Computed values

the orthorhombic Y<sub>2</sub>Ti<sub>3</sub>O<sub>7</sub>S<sub>2</sub>(010) surface [Amm2, no. 38] was studied in r²SCAN, where its γ<sub>surf</sub> equals 1.09 J/m2.

Within r2SCAN with spin–orbit coupling, electrons in PdSb2F12 [P-1] (remark: The undoped crystal's own electrons and holes change the coefficient by 10 μV/K or more up to 10¹⁸ per cm³ at 600 K and up to 10¹⁹ at 900 K, and the second set's often at heavier doping and lower temperature too. Those values hang on the gap, and on giving electrons and holes the same relaxation time. r2SCAN usually makes a gap too narrow. HSE06 gives these bands a gap of 2.87 eV; The electrons are so heavy that they may hop rather than move in bands, which the calculation assumes) is found to have a 900 K Seebeck coefficient when doped to 1e+18 carriers per cubic centimeter of -399 μV/K, a 900 K Seebeck coefficient when doped to 1e+19 carriers per cubic centimeter of -440 μV/K, a 900 K Seebeck coefficient when doped to 1e+20 carriers per cubic centimeter of -390 μV/K and a 900 K Seebeck coefficient when doped to 1e+21 carriers per cubic centimeter of -190 μV/K.

Within r²SCAN, monoclinic Mn<sub>2</sub>Pu<sub>5</sub>S<sub>12</sub> [C2/m, no. 12] is found to have a local magnetic moment on Mn of 3.38 μB.

α-ZnC<sub>2</sub>O<sub>4</sub>·2H<sub>2</sub>O was studied in r2SCAN+rVV10, where its heat of formation equals -1.24 eV per atom.

A Sn<sub>Ga</sub>-N<sub>O</sub> pair in monoclinic InGaZnO<sub>4</sub> [P2/m, no. 10] (ordered alloy structure) was studied in HSE (remark: the host may rearrange around N_O–Sn_Ga(+3)), where its metastable (3+/2+) level relative to the valence band maximum equals 0.57 eV and its metastable (3+/2+) level's depth below the conduction band minimum equals 2.42 eV.

Within r²SCAN, orthorhombic Zn<sub>2</sub>AlO<sub>2</sub>N [Cmc2<sub>1</sub>, no. 36] (300 K) is found to have a lattice thermal conductivity of 25 W/m·K, a lattice thermal conductivity without isotope scattering of 27 W/m·K, a phonon thermal conductivity κ<sub>ph</sub> in grains of size 100 nm of 9.5 W/m·K, a phonon thermal diffusivity D<sub>ph</sub> of 9.5 mm²/s, a constant-volume heat capacity of 2.69 MJ/(m³ K) and an anharmonic phonon line width in % of frequency (heat-capacity-weighted average) of 1.0.

Within r²SCAN, orthorhombic Fe<sub>6</sub>IrPt<sub>5</sub> [Immm, no. 71] is found to have an avg. Bader charge (Fe) of 0.82 e, an avg. Bader charge (Ir) of -0.76 e and an avg. Bader charge (Pt) of -0.83 e.

orthorhombic GaSCl [Amm2, no. 38] was studied in HSEsol, where its theoretical minimum direct energy gap equals 4.167 eV.